Calculated properties

Calculations on the tetragonal Bi2OS2(001)/orthorhombic SrBi2Ta2O9(100) interface with r2SCAN+rVV10 yield a closest atomic contact across the interface of 2.69 Å.
Calculations on the hexagonal TaB2(10-11)/α-CaF2(110) interface with r2SCAN+rVV10 yield a closest atomic contact across the interface of 2.14 Å and an interfacial dipole energy of 2.23 eV.
Calculations on the monoclinic Nb2Se(100)/hexagonal BaAgSb(10-12) interface with r2SCAN+rVV10 yield a closest atomic contact across the interface of 2.84 Å and an interfacial dipole energy of 0.665 eV.
Calculations on the monoclinic Al2O3(100)/orthorhombic SrBi2Ta2O9(100) interface with r2SCAN+rVV10 yield a closest atomic contact across the interface of 1.91 Å and an interfacial dipole energy of -0.29 eV.
Calculations on the trigonal PtSe2(0001)/monoclinic Ba2ZnO3(001) interface with r2SCAN+rVV10 yield a closest atomic contact across the interface of 2.27 Å and an interfacial dipole energy of 1.34 eV.
With r2SCAN+rVV10, we obtain for the D8m W5Si3(101)/palmierite-type Ba3P2O8(0001) interface a closest atomic contact across the interface of 2.07 Å and an interfacial dipole energy of 3.66 eV.
With r2SCAN+rVV10, we obtain for the cubic ScAl3(100)/tetragonal Cu2ZnSiTe4(001) interface a closest atomic contact across the interface of 2.61 Å and an interfacial dipole energy of -0.14 eV.
Calculations on the monoclinic Ni3Sn4(20-1)/chalcopyrite CaGeN2(110) interface with r2SCAN+rVV10 yield a closest atomic contact across the interface of 1.91 Å and an interfacial dipole energy of 1.14 eV.
Calculations on the face-centered cubic Al(111)/wurtzite-derived Zn2PN3(100) interface with r2SCAN+rVV10 yield a closest atomic contact across the interface of 1.97 Å and an interfacial dipole energy of 0.776 eV.
With r2SCAN+rVV10, we obtain for the hexagonal Co(10-10)/tetragonal LaOF(101) interface a closest atomic contact across the interface of 1.96 Å and an interfacial dipole energy of 1.42 eV.
With r2SCAN+rVV10, we obtain for the hexagonal LaGa2(10-11)/orthorhombic Sb2Se3(100) interface a closest atomic contact across the interface of 2.41 Å and an interfacial dipole energy of -0.71 eV.
Calculations on the tetragonal Ni3P(100)/tetragonal AlInAs2(100) [zincblende (110)] interface with r2SCAN+rVV10 yield a closest atomic contact across the interface of 2.30 Å and an interfacial dipole energy of 0.25 eV.
With r2SCAN+rVV10, we obtain for the normal spinel MgIn2S4(100)/cubic GaAs(100) interface a closest atomic contact across the interface of 2.32 Å.
With r2SCAN+rVV10, we obtain for Pm-3m RuAl(100) on Cm AlGa3N4(010) [wurtzite (11-20)] a closest atomic contact across the interface of 1.98 Å and an interfacial dipole energy of -0.02 eV.
With r2SCAN+rVV10, we obtain for the antifluorite Ir2P(100)/cubic Ge(100) interface a closest atomic contact across the interface of 2.45 Å and an interfacial dipole energy of 0.70 eV.
With r2SCAN+rVV10, we obtain for Imma Zn2SnO4(001) [spinel (100)] on I-42d CuAlTe2(001) a closest atomic contact across the interface of 1.80 Å and an interfacial dipole energy of -1.83 eV.
Calculations on the cubic TiC(100)/cubic BaSnO3(100) interface, fit 2 with r2SCAN+rVV10 yield a closest atomic contact across the interface of 1.90 Å and an interfacial dipole energy of 0.447 eV.
With r2SCAN+rVV10, we obtain for the orthorhombic PtSi(100)/cubic BeS(111)B interface a closest atomic contact across the interface of 2.26 Å and an interfacial dipole energy of 0.476 eV.
With r2SCAN+rVV10, we obtain for the half-Heusler LiAlSi(110)/cubic GaAs(100) interface, fit 2 a closest atomic contact across the interface of 2.46 Å.
With r2SCAN+rVV10, we obtain for the rhombohedral Al2O3(01-12)/trigonal SiO2(10-11) interface, fit 2 a closest atomic contact across the interface of 1.62 Å.
Calculations on P213 RhSi(100) on Aea2 Si2CN4(100) with r2SCAN+rVV10 yield a closest atomic contact across the interface of 1.76 Å and an interfacial dipole energy of -0.79 eV.
With r2SCAN+rVV10, we obtain for Fm-3m SrO(100) on P41212 SiO2(001) a closest atomic contact across the interface of 1.69 Å and an interfacial dipole energy of -4.65 eV.
With r2SCAN+rVV10, we obtain for the cubic LaCd(110)/orthorhombic Sr2Nb2O7(010) interface a closest atomic contact across the interface of 2.31 Å and an interfacial dipole energy of -0.25 eV.
Calculations on P63/mmc Hf(0001) on I-42m Cu2CdGeTe4(103) with r2SCAN+rVV10 yield a closest atomic contact across the interface of 2.68 Å and an interfacial dipole energy of -0.33 eV.